crystal; symmetry; system; method; remark; result
AgZn3InS5; P1, #1; Zn antisite on the Ag site, site 1a at 0.5 0.52 0.6; r2SCAN with HSE06 band edges; -; "(+1/0) level relative to the valence band maximum 2.37 eV; (+1/0) level's depth below the conduction band minimum 0.03 eV"
Te2SO7; Pmn21; O vacancy, site 2a at 0 0.06 0.09; DD-RSH-CAM; The perfect crystal gains by a distortion that a defect or a carrier set off in another calculation, so it is probably unstable at 0 K, and these numbers are for the undistorted form; "(+2/0) level relative to the valence band maximum 2.61 eV; (+2/0) level's depth below the conduction band minimum 3.01 eV; (0/-1) level relative to the valence band maximum 3.64 eV; (0/-1) level's depth below the conduction band minimum 1.98 eV"
Sn3TeSe8; R-3m, #166; Sn self-interstitial; r2SCAN+rVV10 with HSE06 band edges; further charges may be stable; "(+2/+1) level relative to the valence band maximum 0.26 eV; (+2/+1) level's depth below the conduction band minimum 0.05 eV; (+1/0) level relative to the valence band maximum 0.29 eV; (+1/0) level's depth below the conduction band minimum 0.01 eV"
amorphous Si42.86N57.14; -; Rh substituting for Si, mean over sites; HSE06 hybrid DFT; "this method failed its lab check in oxides; a learned potential made the glass"; "(+1/0) level relative to the valence band maximum 0.66 eV; (+1/0) level's depth below the conduction band minimum 3.55 eV; (0/-1) level relative to the valence band maximum 1.51 eV; (0/-1) level's depth below the conduction band minimum 2.70 eV; (-1/-2) level relative to the valence band maximum 2.27 eV; (-1/-2) level's depth below the conduction band minimum 1.94 eV"
Mg2GeSe4; Pnma, #62; Mg antisite on the Ge site; r2SCAN with HSE06 band edges; further charges may be stable; "(+2/-1) level relative to the valence band maximum 0.68 eV; (+2/-1) level's depth below the conduction band minimum 1.75 eV; (-1/-2) level relative to the valence band maximum 0.98 eV; (-1/-2) level's depth below the conduction band minimum 1.45 eV"
HfZrO4; Pc; Al on Zr's site next to Ga on Hf's site, an ordered alloy; HSE06 hybrid DFT; "the host may rearrange around Al_Zr–Ga_Hf(+1); the host may rearrange around Al_Zr–Ga_Hf(0)"; "(+1/0) level relative to the valence band maximum 0.81 eV; (+1/0) level's depth below the conduction band minimum 4.77 eV"
Ba2TiS4; P2_1/m, #11; S vacancy defect, site 4f at -0.01 0.01 0.72; r2SCAN+rVV10 with HSE06 band edges; further charges may be stable; "(+2/+1) level relative to the valence band maximum 1.52 eV; (+2/+1) level's depth below the conduction band minimum 1.78 eV; (+1/0) level relative to the valence band maximum 2.49 eV; (+1/0) level's depth below the conduction band minimum 0.81 eV"
bismuth tungsten oxide; Pca2_1, #29; Pb substituting for Bi, site 4a at 0.02 0.08 0; HSE06 hybrid DFT; -; "(+1/-1) level relative to the valence band maximum 1.12 eV; (+1/-1) level's depth below the conduction band minimum 2.24 eV"
Mg6GeO8; Fm-3m, #225; O self-interstitial; r2SCAN with HSE06 band edges; -; (-1/-2) level relative to the valence band maximum 5.51 eV
monoclinic hafnium(IV) oxide; -; Hf vacancy defect paired with Zr substituting for Hf; PBE0; "the host may rearrange around Zr_Hf–v_Hf(0); the host may rearrange around Zr_Hf–v_Hf(-1)"; (0/-1) level relative to the valence band maximum 2.31 eV
cubic Y2O3; Ia-3; Ca on Y's site next to Ge on Y's site; r2SCAN meta-GGA; "some electrons of Ca_Y–Ge_Y(-3) may be the host's own; some electrons of Ca_Y–Ge_Y(-4) may be the host's own"; (-3/-4) level relative to the valence band maximum 4.80 eV
AgCuZnSiTe4; I-4; Cu vacancy; HSE06 hybrid DFT; -; "(0/-1) level relative to the valence band maximum 0.04 eV; (0/-1) level's depth below the conduction band minimum 0.94 eV"
yttrium ultraphosphate; C2/c, #15; O self-interstitial; HSE06 hybrid DFT; further charges may be stable; "(+2/+1) level relative to the valence band maximum 0.16 eV; (+2/+1) level's depth below the conduction band minimum 7.34 eV; (+1/0) level relative to the valence band maximum 1.89 eV; (+1/0) level's depth below the conduction band minimum 5.61 eV; (0/-2) level relative to the valence band maximum 2.79 eV; (0/-2) level's depth below the conduction band minimum 4.70 eV"
27R-carborundum; R3m, #160; interstitial H; HSE06 hybrid DFT; -; "(+1/-1) level relative to the valence band maximum 1.83 eV; (+1/-1) level's depth below the conduction band minimum 1.09 eV"
AgAlSeS; Cc, #9; Mg substituting for Al; r2SCAN with HSE06 band edges; -; "(0/-1) level relative to the valence band maximum 0.19 eV; (0/-1) level's depth below the conduction band minimum 2.49 eV"
MgZnSn2As4; I-4; Zn vacancy; r2SCAN+rVV10 with HSE06 band edges; further charges may be stable; "(0/-2) level relative to the valence band maximum 0.33 eV; (0/-2) level's depth below the conduction band minimum 0.65 eV"
TbTaO4; C2/c; Zr on Tb's site; HSE06 hybrid DFT; 4f levels left out; "(+1/0) level relative to the valence band maximum 4.99 eV; (+1/0) level's depth below the conduction band minimum 0.71 eV; (0/-1) level relative to the valence band maximum 5.34 eV"
NaErS2; R-3m, #166; Fe substituting for Er; DD-RSH-CAM; 4f levels left out; "(+1/0) level relative to the valence band maximum 0.04 eV; (+1/0) level's depth below the conduction band minimum 3.89 eV; (0/-1) level relative to the valence band maximum 1.84 eV; (0/-1) level's depth below the conduction band minimum 2.09 eV"
geikielite (magnesium titanium trioxide); -; Ti antisite on the Mg site; DD-RSH-CAM; -; (+2/+1) level relative to the valence band maximum 4.01 eV
dibarium trisilicate; P2_1, #4; interstitial H; DD-RSH-CAM; -; "(+1/-1) level relative to the valence band maximum 6.14 eV; (+1/-1) level's depth below the conduction band minimum 2.63 eV"
SrCa2Te3; Immm; interstitial Te; r2SCAN+rVV10 with HSE06 band edges; -; "(+1/0) level relative to the valence band maximum 0.11 eV; (+1/0) level's depth below the conduction band minimum 2.22 eV"
GaAl3N4; Cm, #8; N vacancy defect, site 2a at 0.44 0 0.76; HSE06 hybrid DFT; -; "(+3/+2) level relative to the valence band maximum 0.65 eV; (+3/+2) level's depth below the conduction band minimum 4.24 eV; (+2/+1) level relative to the valence band maximum 0.65 eV; (+2/+1) level's depth below the conduction band minimum 4.24 eV; (+1/0) level relative to the valence band maximum 3.91 eV; (+1/0) level's depth below the conduction band minimum 0.98 eV"
hexagonal lanthanum sesquioxide; P-3m1, #164; O self-interstitial paired with interstitial H; HSE06 hybrid DFT; -; "(+1/-1) level relative to the valence band maximum 1.85 eV; (+1/-1) level's depth below the conduction band minimum 3.46 eV"
Ge3Sb2O9; P63/m; Sn on Sb's site; DD-RSH-CAM; -; "(+1/0) level relative to the valence band maximum 1.52 eV; (+1/0) level's depth below the conduction band minimum 4.32 eV; (0/-1) level relative to the valence band maximum 2.51 eV; (0/-1) level's depth below the conduction band minimum 3.34 eV"